Simulation summary

r²SCAN+rVV10 shifted to the HSE06 gap run on LiGa4I5 (I4) finished: calculated offset of the absorption onset above the band gap = 0.03 eV, E_onset (direct absorption, α = 10/μm) = 2.78 eV, optical absorption coefficient for vertical transitions at a wavelength of 589 nm = 0.00 per μm, ideal solar cell efficiency for a 0.5 μm thick absorber with direct absorption only = 16.6 %